{"compound": "NaCl-type barium monosulfide", "system": "(111)-plane biaxial strain: +2.4%", "method": "mBEEF", "E_strain [meV atom⁻¹]": 8.150, "mean in-plane stress (negative in compression) [GPa]": 1.690}
{"compound": "lead(II) titanate", "space_group": "C2/m", "method": "r²SCAN+rVV10", "remark": "elastically unstable", "44 component of the elastic stiffness tensor in Voigt notation [GPa]": 31.2, "55 component of the elastic stiffness tensor in Voigt notation [GPa]": 31.6, "66 component of the elastic stiffness tensor in Voigt notation [GPa]": 18.7, "15 component of the elastic stiffness tensor in Voigt notation [GPa]": 22.7, "25 component of the elastic stiffness tensor in Voigt notation [GPa]": 16.5, "35 component of the elastic stiffness tensor in Voigt notation [GPa]": 11.8}
{"compound": "CaSc2O4 (001) (Pnma) covered by LuVO4 (110) (I4_1/amd)", "method": "r²SCAN+rVV10", "interfacial work of separation [J/m^2]": 1.52, "shortest film–substrate distance [Å]": 1.80, "dipole-induced potential shift at the interface [eV]": 1.40}
{"compound": "BiLa5Ru2", "space_group": "I4/mcm", "system": "99Ru Mössbauer spectroscopy", "method": "DFT-r2SCAN", "chemical isomer shift of Ru relative to ruthenium metal [mm/s]": 0.06, "nuclear quadrupole coupling constant of ruthenium [mm/s]": -0.55, "EFG Vzz (Ru) [×10²¹ V/m²]": -7.06, "EFG asymmetry (Ru)": 0.53}